First-principles data

crystal & symmetry & case & theory & remark & result \\
\hline
BiAsO4 & P21/c & holes & HSE06 with spin–orbit coupling & - & S at carrier concentration 1e+18 cm⁻³ and T = 600 K 780 μV/K; S at carrier concentration 1e+19 cm⁻³ and T = 600 K 582 μV/K; S at carrier concentration 1e+20 cm⁻³ and T = 600 K 383 μV/K; S at carrier concentration 1e+21 cm⁻³ and T = 600 K 185 μV/K \\
BaLaAgS3 & Cmcm & electrons & r2SCAN with spin–orbit coupling & - & S at carrier concentration 1e+18 cm⁻³ and T = 600 K -566 μV/K; S at carrier concentration 1e+19 cm⁻³ and T = 600 K -369 μV/K; S at carrier concentration 1e+20 cm⁻³ and T = 600 K -182 μV/K; S at carrier concentration 1e+21 cm⁻³ and T = 600 K -53 μV/K \\
CsCO₂N₅ & C2/c & electrons & HSE06 with spin–orbit coupling & The electrons are so heavy that they may hop rather than move in bands, which the calculation assumes & S at carrier concentration 1e+18 cm⁻³ and T = 600 K -851 μV/K; S at carrier concentration 1e+19 cm⁻³ and T = 600 K -652 μV/K; S at carrier concentration 1e+20 cm⁻³ and T = 600 K -454 μV/K; S at carrier concentration 1e+21 cm⁻³ and T = 600 K -257 μV/K \\
ordered Sr₀.₅Ca₀.₅SnTe₂ & P2/m & electrons & r2SCAN with spin–orbit coupling & - & S at carrier concentration 1e+18 cm⁻³ and T = 600 K -496 μV/K; S at carrier concentration 1e+19 cm⁻³ and T = 600 K -306 μV/K; S at carrier concentration 1e+20 cm⁻³ and T = 600 K -165 μV/K; S at carrier concentration 1e+21 cm⁻³ and T = 600 K -85 μV/K \\
BaSrAuSb & F-43m & electrons & r2SCAN with spin–orbit coupling & The undoped crystal's own electrons and holes change the coefficient by 10 μV/K or more up to 10¹⁹ per cm³ at 900 K, and the second set's often at heavier doping and lower temperature too. Those values hang on the gap, and on giving electrons and holes the same relaxation time. r2SCAN usually makes a gap too narrow. HSE06 gives these bands a gap of 0.85 eV & S at carrier concentration 1e+18 cm⁻³ and T = 600 K -606 μV/K; S at carrier concentration 1e+19 cm⁻³ and T = 600 K -412 μV/K; S at carrier concentration 1e+20 cm⁻³ and T = 600 K -227 μV/K; S at carrier concentration 1e+21 cm⁻³ and T = 600 K -96 μV/K \\
ZrSnO₃ & R-3 & holes & r2SCAN with spin–orbit coupling & - & S at carrier concentration 1e+18 cm⁻³ and T = 600 K 520 μV/K; S at carrier concentration 1e+19 cm⁻³ and T = 600 K 324 μV/K; S at carrier concentration 1e+20 cm⁻³ and T = 600 K 145 μV/K; S at carrier concentration 1e+21 cm⁻³ and T = 600 K 38 μV/K \\
YRh₃C & Pm-3m & holes & HSE06 with spin–orbit coupling & - & S at carrier concentration 1e+18 cm⁻³ and T = 600 K -14 μV/K; S at carrier concentration 1e+19 cm⁻³ and T = 600 K -14 μV/K; S at carrier concentration 1e+20 cm⁻³ and T = 600 K -12 μV/K; S at carrier concentration 1e+21 cm⁻³ and T = 600 K 38 μV/K \\
Sr₈PtSi₂O₁₄ & C2 & holes & HSE06 with spin–orbit coupling & The holes are so heavy that they may hop rather than move in bands, which the calculation assumes & S at carrier concentration 1e+18 cm⁻³ and T = 600 K 741 μV/K; S at carrier concentration 1e+19 cm⁻³ and T = 600 K 542 μV/K; S at carrier concentration 1e+20 cm⁻³ and T = 600 K 342 μV/K; S at carrier concentration 1e+21 cm⁻³ and T = 600 K 129 μV/K \\
MgTa₂S₄ & Imm2 & holes & r2SCAN with spin–orbit coupling & The undoped crystal's own electrons and holes change the coefficient by 10 μV/K or more up to 10¹⁸ per cm³ at 300 K, up to 10¹⁹ at 600 K and up to 10²⁰ at 900 K, and the second set's often at heavier doping and lower temperature too. Those values, of which some even have their sign reversed, hang on the gap, and on giving electrons and holes the same relaxation time. r2SCAN usually makes a gap too narrow. HSE06 gives these bands a gap of 0.48 eV & S at carrier concentration 1e+18 cm⁻³ and T = 600 K -42 μV/K; S at carrier concentration 1e+19 cm⁻³ and T = 600 K 174 μV/K; S at carrier concentration 1e+20 cm⁻³ and T = 600 K 156 μV/K; S at carrier concentration 1e+21 cm⁻³ and T = 600 K 62 μV/K \\
Sn(SeO3)2 & P21/c & electrons & HSE06 with spin–orbit coupling & - & S at carrier concentration 1e+18 cm⁻³ and T = 600 K -646 μV/K; S at carrier concentration 1e+19 cm⁻³ and T = 600 K -448 μV/K; S at carrier concentration 1e+20 cm⁻³ and T = 600 K -255 μV/K; S at carrier concentration 1e+21 cm⁻³ and T = 600 K -87 μV/K \\
defect chalcopyrite ZnAl₂Te₄ & - & electrons & r2SCAN with spin–orbit coupling & - & S at carrier concentration 1e+18 cm⁻³ and T = 600 K -547 μV/K; S at carrier concentration 1e+19 cm⁻³ and T = 600 K -355 μV/K; S at carrier concentration 1e+20 cm⁻³ and T = 600 K -194 μV/K; S at carrier concentration 1e+21 cm⁻³ and T = 600 K -85 μV/K \\
BaMoO4 & P21/m & electrons & r2SCAN with spin–orbit coupling & The electrons are so heavy that they may hop rather than move in bands, which the calculation assumes & S at carrier concentration 1e+18 cm⁻³ and T = 600 K -858 μV/K; S at carrier concentration 1e+19 cm⁻³ and T = 600 K -659 μV/K; S at carrier concentration 1e+20 cm⁻³ and T = 600 K -461 μV/K; S at carrier concentration 1e+21 cm⁻³ and T = 600 K -262 μV/K \\
Mg₂ZnTeO₆ & R3 & electrons & r2SCAN with spin–orbit coupling & - & S at carrier concentration 1e+18 cm⁻³ and T = 600 K -461 μV/K; S at carrier concentration 1e+19 cm⁻³ and T = 600 K -267 μV/K; S at carrier concentration 1e+20 cm⁻³ and T = 600 K -103 μV/K \\
La₆Ge₃S₁₄ & P3 & holes & HSE06 with spin–orbit coupling & - & S at carrier concentration 1e+18 cm⁻³ and T = 600 K 652 μV/K; S at carrier concentration 1e+19 cm⁻³ and T = 600 K 453 μV/K; S at carrier concentration 1e+20 cm⁻³ and T = 600 K 253 μV/K; S at carrier concentration 1e+21 cm⁻³ and T = 600 K 38 μV/K \\
wulfenite (PbMoO₄) & I4₁/a & electrons & HSE06 with spin–orbit coupling & - & S at carrier concentration 1e+18 cm⁻³ and T = 600 K -716 μV/K; S at carrier concentration 1e+19 cm⁻³ and T = 600 K -518 μV/K; S at carrier concentration 1e+20 cm⁻³ and T = 600 K -319 μV/K; S at carrier concentration 1e+21 cm⁻³ and T = 600 K -124 μV/K \\
BaSrGe & Pnma & electrons & r2SCAN with spin–orbit coupling & The undoped crystal's own electrons and holes change the coefficient by 10 μV/K or more up to 10¹⁸ per cm³ at 300 K, up to 10¹⁹ at 600 K and up to 10¹⁹ at 900 K, and the second set's often at heavier doping and lower temperature too. Those values hang on the gap, and on giving electrons and holes the same relaxation time. r2SCAN usually makes a gap too narrow. HSE06 gives these bands a gap of 0.36 eV & S at carrier concentration 1e+18 cm⁻³ and T = 600 K -80 μV/K; S at carrier concentration 1e+19 cm⁻³ and T = 600 K -192 μV/K; S at carrier concentration 1e+20 cm⁻³ and T = 600 K -91 μV/K \\